Q: What does PET-OMat-S (machine-learned potential) give for Hf2TaW6 [C2/m] (remark: without LO-TO splitting)?
A: The ω_max(Γ) is 183 1/cm.

Task: estimate the r2SCAN+U result for Cu(HSO4)2 [P21/c].
Answer: Curie point 2.9 K, MFA critical temperature T_c 4.0 K, paramagnetic Curie–Weiss temperature 4.0 K, energy span of the magnon dispersion 4.1 meV, magnon stiffness 9.8 meV Å² and A_exch 0.03 pJ/m

Q: What does r2SCAN+SOC give for C8H14O6 [P21]?
A: The spin splitting of the valence band is 1 meV and the conduction-band spin splitting is 0.00 meV.

Q: What does DFT-r2SCAN give for CsAgSiO3 [C2/m]?
A: The Si–O nearest-neighbor distance is 1.60 angstrom, the Ag–O nearest-neighbor distance is 2.06 angstrom and the Cs–O nearest-neighbor distance is 3.05 angstrom.